Within r2SCAN, ScHf<sub>3</sub>N<sub>4</sub> [No. 65] is found to have a total magnetic moment per atom of 0.0 μB/atom.

Within r2SCAN, BiCr2O5 [P212121] (remark: the magnetic order is undecided) is found to have a total magnetic moment per atom of 0.0 μB/atom.

NaGaH<sub>4</sub> (sodium tetrahydrogallate) [No. 14] was studied in r²SCANh, where its total magnetic moment per atom equals 0.0 μB/atom.

Within r2SCAN, BaSrRu<sub>2</sub>O<sub>6</sub> [No. 44] (+0.75% axial strain in the [001] direction) is found to have a total magnetic moment per atom of 0.4 μB/atom.

Within r2SCAN, NbCo3Al2 [P4/mmm] is found to have a total magnetic moment per atom of 0.0 μB/atom.

FeCoPtAu<sub>5</sub> [No. 25] was studied in HISS, where its total magnetic moment per atom equals 0.8 μB/atom.

Ba<sub>4</sub>Sb<sub>2</sub>O<sub>9</sub> [No. 176] was studied in r2SCAN, where its total magnetic moment per atom equals 0.0 μB/atom.

Cu<sub>2</sub>ZnSnTe<sub>3</sub>Se [No. 8] was studied in r²SCAN+rVV10, where its total magnetic moment per atom equals 0.0 μB/atom.

Within r2SCAN, CsCl-type DyZn (remark: 4f moments left out) is found to have a total magnetic moment per atom of 0.1 μB/atom.

Within PBEsol, TiVMo<sub>2</sub>O<sub>6</sub> [No. 146] (remark: doubtful: it relaxed to a cell whose proportions differ from the given one's by over 8%) is found to have a total magnetic moment per atom of 0.1 μB/atom.

La6AuAl2 [P-62m] was studied in r2SCAN, where its total magnetic moment per atom equals 0.1 μB/atom.

Within r2SCAN, Sc<sub>4</sub>CoCu<sub>2</sub>Al [No. 166] is found to have a total magnetic moment per atom of 0.0 μB/atom.

Within HSE06+D3(BJ), W<sub>2</sub>VSe<sub>4</sub>Te<sub>2</sub> [No. 156] (-3% (0001) biaxial strain) is found to have a total magnetic moment per atom of 0.1 μB/atom.

BaMn(CO<sub>3</sub>)F<sub>2</sub> [No. 176] was studied in r²SCAN+U, where its total magnetic moment per atom equals 0.0 μB/atom.

Within r²SCAN+rVV10, Y<sub>2</sub>BiO<sub>2</sub> [No. 139] is found to have a total magnetic moment per atom of 0.0 μB/atom.

CuPt-ordered Ga<sub>2</sub>AsP was studied in r2SCAN, where its total magnetic moment per atom equals 0.0 μB/atom.

Within r2SCAN, Cr2NiPtN [P4/mmm] is found to have a total magnetic moment per atom of 1.3 μB/atom.

Within r2SCAN, KYFeCl6 [P312] is found to have a total magnetic moment per atom of 0.4 μB/atom.

Fe<sub>3</sub>Co<sub>4</sub>Zn [No. 123] was studied in r2SCAN, where its total magnetic moment per atom equals 1.8 μB/atom.

Within r2SCAN, BaInAlSi [No. 1] is found to have a total magnetic moment per atom of 0.0 μB/atom.

Within r2SCAN, ScRe<sub>3</sub>Fe<sub>8</sub>Be<sub>4</sub> [No. 221] is found to have a total magnetic moment per atom of 0.0 μB/atom.

Within r²SCAN+rVV10, YAsS [No. 62] is found to have a total magnetic moment per atom of 0.0 μB/atom.

Ca<sub>2</sub>LaIr [No. 62] was studied in r2SCAN, where its total magnetic moment per atom equals 0.0 μB/atom.

Within r²SCAN+SOC, Fe<sub>2</sub>Au<sub>6</sub>Ag [No. 12] is found to have a total magnetic moment per atom of 0.8 μB/atom.